Computed values

With r2SCAN meta-GGA, we obtain for AlMo5 in Cmmm a distance from molybdenum to the furthest atom in its first coordination sphere of 3.276 angstrom.
With r2SCAN+rVV10, we obtain for Re2MoTe6 in C2/m (at 8 GPa) a distance from molybdenum to the furthest atom in its first coordination sphere of 3.327 angstrom and a relative change in volume ΔV/V0 of -12.48 %.